Computed values

PET-OMat-S (machine-learned potential) gives NbTiMo<sub>2</sub> in Cmmm an average volume per atom of 16 A^3/atom.

r2SCAN+rVV10 predicts that Nb<sub>2</sub>Te in P4/nmm has an average volume per atom of 22 A^3/atom.

r2SCAN+rVV10 predicts that Y(CO3)(OH)·H2O in Cc has an average volume per atom of 10 A^3/atom.

r²SCAN predicts that NaMgSbO<sub>4</sub> in Pc has an average volume per atom of 13 A^3/atom.